Simulation summary

Formula; Symmetry; Case; Method; Remark; Result; experimental value
GaAl3N4; P-43m; holes; HSE06 + spin-orbit coupling; -; "Seebeck coefficient at 600 K and a carrier concentration of 1e+18 cm⁻³ 798 uV/K; Seebeck coefficient at 600 K and a carrier concentration of 1e+19 cm⁻³ 599 uV/K; Seebeck coefficient at 600 K and a carrier concentration of 1e+20 cm⁻³ 401 uV/K; Seebeck coefficient at 600 K and a carrier concentration of 1e+21 cm⁻³ 208 uV/K"; -
Na3NpZr2N6; C2/m; -; HSE06 hybrid DFT; -; "computed lowest direct bandgap 2.05 eV; computed SOC-corrected band gap 1.92 eV; computed smallest direct gap including spin–orbit coupling (SOC) 2.01 eV"; -
AlInP2(112) [zincblende (110)]/Si(110) junction, coincidence cell 2; -; -; r2SCAN+rVV10; not checked against measurements; "band offset VBM(film) − VBM(substrate) -0.46 eV; band offset CBM(film) − CBM(substrate) 0.60 eV"; -
WRu2Ir; Ama2, orthorhombic; -; r2SCAN meta-GGA; -; "mean Bader basin volume V_Bader of W 12.7 Å^3; mean Bader basin volume V_Bader of Ru 14.0 Å^3; mean Bader basin volume V_Bader of Ir 16.0 Å^3"; -
Sr2SiO3Cl2; I4/m; -; diffusion Monte Carlo on cohesion (with LDA's fixed nodes, against r2SCAN); -; cohesive energy correction ΔE_coh from diffusion quantum Monte Carlo -0.06 eV atom⁻¹; -
CaY4Rh5(110); P4/mmm, tetragonal; 9.6 Å film; HSE06 hybrid DFT; -; E_vac − EF 3.46 eV; -
Sr4P2Te; Fd-3m, cubic; -; r2SCAN+rVV10; -; "modulus of elasticity in shear 5.8 GPa; E 16.5 GPa; negative ratio of transverse to axial strain 0.42; ρ 3.26 g cm⁻³; K 32.7 GPa; elastic anisotropy index Aᵁ 5.8"; -
BaYInO4; P21/c, monoclinic; -; r2SCAN meta-GGA; -; bulk modulus 126 GPa; -
K2Mg2Se2S; C2/m, monoclinic; -; r2SCAN+rVV10; -; VB1–VB2 splitting 0.15 eV; -
magnesium orthosilicate; P-3m1, trigonal; -; HSE06+BSE; -; "electron–hole binding energy of the lowest direct excitonic state 0.751 eV; n at 589 nm including e–h interaction 1.717"; Mg2SiO4 (olivine): refractive index 1.651 (at 589 nm, mean index)
C14H15NO; Pc; -; HSE06 hybrid DFT; -; computed Eg 4.39 eV; -
ordered Sr0.5Ca1.5Ge; Pmc21, orthorhombic; -; r2SCAN shifted to the HSE06 gap; -; "computed E_onset − Eg 0.16 eV; threshold energy for direct absorption of 10 per micrometer 1.69 eV; direct absorption coefficient at 589 nm 50 per μm; limiting efficiency of a 0.5-micrometre-thick solar cell based on the direct absorption spectrum 23.8 %"; -
Sr2Mn4Si3Ge; Amm2, orthorhombic; -; optB86b-vdW; -; "electronic density of states near the Fermi level (within about 0.2 eV) 0.589 states/eV per atom; electron spin polarization in an energy window around EF -29.65 %; maximum atom-resolved spin moment 1.993 μB"; -
Sr4PtAu; P4/mmm; -; DFT (PBEsol); -; lowest Γ-point phonon frequency excluding acoustic modes (imaginary reported as negative) 40.40 cm^-1; -
Mn4SnS8; R-3m, rhombohedral; -; r2SCAN meta-GGA; -; DOS at EF 0.45 per eV per atom; -
Ba2NBr; R3m, rhombohedral; -; r2SCAN + spin-orbit coupling; -; "valence-band spin splitting 39 meV; valence-band spin-splitting coefficient α 0.16 eV Å; SOC-induced conduction-band spin splitting 0.00 meV"; -